Computed values

Nb<sub>3</sub>N<sub>4</sub> in No. 220
functional: r2SCAN meta-GGA
cell volume: 276.4 Å³
number of atoms in the cell: 28
volume per atom: 9.870 Å³

Mg2Ge2P3Bi in C2
functional: r2SCAN+SOC
cell volume: 392.4 Å³
number of atoms in the cell: 16

MgAu in Fd-3m
functional: GGA-PBE
cell volume (16 atoms): 291.0 Å³

ZrPd3 in Pm-3m
functional: PET-OMAD-S (machine-learned potential)
cell volume: 62.47 Å³
number of atoms in the cell: 4

PdSe2 in Pa-3
functional: revTPSS
cell volume: 237.5 Å³
number of atoms in the cell: 12
volume per atom: 19.79 Å³

BaIn4GeSi2 in P4/mmm
functional: DFT-LDA
cell volume (Z = 1): 195.0 Å³
volume per atom: 24.37 Å³

Zn<sub>2</sub>AgSc in No. 216
functional: MACE-MPA-0 (machine-learned potential)
cell volume (16 atoms): 274.3 Å³

Al<sub>2</sub>B<sub>4</sub>PAs<sub>5</sub> in No. 8
functional: r2SCAN meta-GGA
cell volume (Z = 2): 387.4 Å³

GaInZnS<sub>4</sub> in No. 82
functional: GGA-PBEsol
cell volume (Z = 2): 305.6 Å³
volume per atom: 21.83 Å³

B4P3Bi in Amm2
functional: DFT-LDA
cell volume: 211.0 Å³
number of formula units Z: 2
volume per atom: 13.19 Å³

Cd<sub>2</sub>BeSSe<sub>2</sub> in No. 44
functional: PET-OMAD-S (machine-learned potential)
cell volume: 273.8 Å³
number of formula units Z: 2

Cu4Ag4Ge in I4/mmm
functional: r2SCAN meta-GGA
cell volume (18 atoms): 265.4 Å³

phosphorus(III) bromide in No. 62
functional: r2SCAN+D4
cell volume (16 atoms): 525.6 Å³

NaZnScCl6 in P-31c, #163
functional: r2SCAN+rVV10
cell volume (18 atoms): 418.5 Å³
volume per atom: 23.25 Å³

Ir<sub>2</sub>ScO<sub>6</sub> in No. 162
functional: r2SCAN meta-GGA
cell volume: 102.0 Å³
number of formula units Z: 1
volume per atom: 11.33 Å³

ZrTiInN in P-3m1
functional: r2SCAN meta-GGA
cell volume (Z = 2): 127.6 Å³

Hg<sub>3</sub>Cs<sub>2</sub>Te<sub>4</sub> in No. 132
functional: r2SCAN meta-GGA
cell volume (Z = 2): 703.3 Å³

Sn<sub>2</sub>Ga<sub>2</sub>ZnAg<sub>7</sub> in No. 65
functional: r2SCAN meta-GGA
cell volume: 448.8 Å³
number of atoms in the cell: 24

Ca2Nb4Ir3Pt in Amm2
functional: r2SCAN meta-GGA
cell volume: 415.6 Å³
number of formula units Z: 2

InB<sub>6</sub>As<sub>7</sub> in No. 146
functional: WC
cell volume (hexagonal axes, Z = 3): 639.5 Å³

ordered LiI<sub>0.75</sub>Br<sub>0.25</sub> in No. 221
functional: GGA-PBEsol
cell volume: 195.2 Å³
number of atoms in the cell: 8

Rb2LiPF6 in Fm-3m
functional: GGA-PBEsol
cell volume (40 atoms): 562.8 Å³

ZnRuHf<sub>2</sub> in No. 123
functional: r2SCAN meta-GGA
cell volume (4 atoms): 69.24 Å³

Sr<sub>3</sub>SeS<sub>2</sub> in No. 164
functional: PET-OMAD-S (machine-learned potential)
cell volume (6 atoms): 165.8 Å³